Calculated properties

Crystal & Theory & Result \\
\hline
Pnma P$_{2}$O$_{5}$(100)/P3$_{2}$21 SiO$_{2}$(01$\bar{1}$1) interface & r²SCAN+rVV10 & work of separation 0.55 J/m²; shortest distance across 1.57 Å; interface dipole 0.69 eV \\
P6$_{3}$/mmc Be(0001)/Fm$\bar{3}$m Cu(111) interface, lattice match 2 & r²SCAN+rVV10 & work of separation 3.55 J/m²; shortest distance across 2.13 Å; contact potential 0.506 eV \\
Cm InGa3N4(010) [wurtzite (11-20)] on F-43m AlP(110), fit 2 & r²SCAN+rVV10 & work of separation 1.45 J/m²; shortest distance across 1.73 Å; interface dipole -0.896 eV \\
P4$_{2}$/mnm CrO$_{2}$(100)/I4/mmm WSi$_{2}$(001) interface, lattice match 3 & r²SCAN+rVV10 & work of separation 3.36 J/m²; shortest distance across 1.61 Å; contact potential 1.87 eV \\
Pnma LaLuO3(001) on Pnnm CaCl2(010) & r²SCAN+rVV10 & work of separation 1.20 J/m²; shortest distance across 2.23 Å; interface dipole -2.27 eV \\
Pnma Sb$_{2}$S$_{3}$(100)/I$\bar{4}$2d CuGaTe$_{2}$(103) interface & r²SCAN+rVV10 & work of separation 0.26 J/m²; shortest distance across 2.21 Å; interface dipole -0.43 eV \\
Fd$\bar{3}$m SrPd$_{2}$(100)/Cmcm ZrSi$_{2}$(010) interface & r²SCAN+rVV10 & work of separation 3.10 J/m²; shortest distance across 2.35 Å \\
P$\bar{3}$m1 La$_{2}$O$_{2}$Se(01$\bar{1}$1)/P6$_{3}$/mmc LaSeF(10$\bar{1}$0) interface & r²SCAN+rVV10 & work of separation 0.600 J/m²; shortest distance across 2.43 Å; interface dipole -0.125 eV \\